Computed values

Calculations on Ba2SrP2O8 (R-3m) with PBEsol yield a unit cell volume (hexagonal axes) of 542.2 Å³ and a number of formula units Z of 3.
Calculations on La2Fe2Al2C (C2/m) with LDA yield a unit cell volume of 247.7 Å³ and a number of atoms in the cell of 14.
Calculations on C40 niobium disilicide (P6422) with r2SCAN+rVV10 yield a unit cell volume (Z = 3) of 130.4 Å³.
With BEEF-vdW, we obtain for BaPb2N2 (P-3m1) a unit cell volume (Z = 1) of 117.7 Å³ and a volume per atom of 23.53 Å³.
With r2SCAN+rVV10, we obtain for Ag2Zn3SiAs4 (P1) a unit cell volume of 1647 Å³, a number of atoms in the cell of 80 and a volume per atom of 20.59 Å³.
With PET-OMat-S+D3(BJ) (machine-learned potential), we obtain for Mg2Cd2SSe3 (P3m1) a unit cell volume of 211.0 Å³, a number of formula units Z of 1 and a volume per atom of 26.38 Å³.
Calculations on Ta2Ir2In (P4/mbm) with r2SCAN yield a unit cell volume of 174.6 Å³ and a number of atoms in the cell of 10.
Calculations on PtN2 (Pa-3) with r2SCAN yield a unit cell volume (12 atoms) of 112.0 Å³.
With r2SCAN, we obtain for HfMn4Zn (F-43m) a unit cell volume (Z = 4) of 305.2 Å³.
With HSE06, we obtain for AgCu2PSe4 (I-42m) a unit cell volume (16 atoms) of 353.6 Å³ and a volume per atom of 22.10 Å³.
With PET-OMat-S (machine-learned potential), we obtain for Cd3HgZn2Te5Se (Cm) a unit cell volume of 791.2 Å³ and a number of atoms in the cell of 24.
With BKS (force field), we obtain for silicon(IV) oxide (Pna21) (remark: doubtful) a unit cell volume (12 atoms) of 178.6 Å³.
With PBEsol, we obtain for ScRe4Si2 (P42/mnm) a unit cell volume of 214.3 Å³ and a number of atoms in the cell of 14.
Calculations on Sr2Si2As3P (C2) with HSE06 yield a unit cell volume of 396.4 Å³, a number of formula units Z of 2 and a volume per atom of 24.78 Å³.
With MACE-MPA-0 (machine-learned potential), we obtain for Li2RhAlO4 (P-3m1) a unit cell volume (Z = 1) of 90.17 Å³.
With r2SCAN, we obtain for Ta3Nb4V (Im-3m) a unit cell volume of 283.2 Å³ and a number of formula units Z of 2.
Calculations on CuSe (Fm-3m) with r2SCAN+D3(BJ) yield a unit cell volume (Z = 4) of 130.1 Å³ and a volume per atom of 16.26 Å³.
With r2SCAN, we obtain for SrGaB2O6 (R-3) a unit cell volume (hexagonal axes, Z = 3) of 339.7 Å³.
Calculations on Zn2In2RhVO9 (C2221) with HSE06 yield a unit cell volume of 681.0 Å³ and a number of atoms in the cell of 60.
With r2SCAN, we obtain for Pr3ScCo8As8 (P4/mmm) a unit cell volume of 326.4 Å³ and a number of formula units Z of 1.
With r2SCAN, we obtain for PdPt2NiGe2 (P3m1) a unit cell volume (6 atoms) of 90.46 Å³.
With r2SCAN, we obtain for MgCd2WN4 (I-42m) a unit cell volume (16 atoms) of 232.5 Å³.
With r2SCAN+rVV10, we obtain for SrHSCl (P63mc) a unit cell volume (8 atoms) of 202.4 Å³ and a volume per atom of 25.30 Å³.
With r2SCAN, we obtain for Rb2CrMoN4 (R3) a unit cell volume (hexagonal axes, 24 atoms) of 424.6 Å³ and a volume per atom of 17.69 Å³.
Calculations on Ca4AsP11 (P1) with r2SCAN yield a unit cell volume of 359.0 Å³ and a number of formula units Z of 1.
With MACE-MPA-0 (machine-learned potential), we obtain for ZrSnSi2O8 (I-4m2) a unit cell volume (Z = 2) of 268.7 Å³.
With PBE, we obtain for bcc elemental magnesium a unit cell volume (2 atoms) of 47.07 Å³.
Calculations on La6P2Se3S (C2) with PBEsol yield a unit cell volume of 638.5 Å³ and a number of formula units Z of 2.
Calculations on YNp2O6 (P-1) with r2SCAN+U yield a unit cell volume (18 atoms) of 234.2 Å³.
Calculations on LaYZr2O7 (Imma) with r2SCAN yield a unit cell volume (44 atoms) of 605.5 Å³.
With MS-PBEl, we obtain for SrCuP (P-6m2) a unit cell volume of 63.49 Å³ and a number of atoms in the cell of 3.
With r2SCAN, we obtain for MnOs4Co2Pd (I4/mmm) (remark: doubtful: it relaxed to a cell whose proportions differ from the given one's by over 8%) a unit cell volume (Z = 2) of 214.4 Å³.